DFT results

According to DFT (PBEsol), tetragonal O6 Ru2 Zn1 (P42/mnm, no. 136) has a volume of the conventional unit cell of 187.4 Å³ and a number of atoms in the cell of 18.
At the SevenNet-0 (machine-learned potential) level, cubic Co1 Ga1 Ru1 Ti1 (F-43m, no. 216) shows a volume of the conventional unit cell of 215.3 Å³ and a number of atoms in the cell of 16.
At the r2SCAN meta-GGA level, FeRh2Cd (P4/mmm) shows a volume of the conventional unit cell of 59.24 Å³ and a number of formula units Z of 1.
According to DFT-LDA, VSSe (P3m1) (remark: doubtful) has a volume of the conventional unit cell of 103.5 Å³ and a number of formula units Z of 2.
At the rigid-ion Morse (force field) level, monoclinic O8 Sr2 Zr3 (C2/m, no. 12) shows a volume of the conventional unit cell (Z = 2) of 413.5 Å³ and a volume per atom of 15.90 Å³.
According to PET-OMat-S (machine-learned potential), hexagonal Cu3 Ge2 Sc3 Si1 (P-62m, no. 189) has a volume of the conventional unit cell (9 atoms) of 144.7 Å³.
At the r2SCAN meta-GGA level, GdBe2B4O8(BO3) (Pna21) shows a volume of the conventional unit cell of 749.4 Å³ and a number of atoms in the cell of 76.
According to r2SCAN meta-GGA, B32 LiCd has a volume of the conventional unit cell (Z = 8) of 296.6 Å³.
At the MACE-MPA-0+D3(BJ) (machine-learned potential) level, monoclinic Pt1 S3 Se1 Ti1 (Cm, no. 8) shows a volume of the conventional unit cell (Z = 2) of 231.1 Å³ and a volume per atom of 19.26 Å³.
At the optB86b-vdW level, monoclinic Be2 Mg1 S1 Se2 (Cc, no. 9) shows a volume of the conventional unit cell (Z = 4) of 454.6 Å³.
According to HISS, trigonal Ca1 S3 Sn2 (P-3m1, no. 164) has a volume of the conventional unit cell (Z = 1) of 146.0 Å³ and a volume per atom of 24.34 Å³.
At the DFT (PBEsol) level, rhombohedral Cu1 In4 Pd2 (R-3m, no. 166) shows a volume of the conventional unit cell (hexagonal axes) of 425.5 Å³, a number of formula units Z of 3 and a volume per atom of 20.26 Å³.